Computed values

crystal	symmetry	method	result
CaOCl	C2/m	rVV10	cell volume (Z = 4) 234.4 Å³
scheelite-type BaWO4	I41/a	r2SCAN0	unit cell volume 399.8 Å³; number of formula units Z 4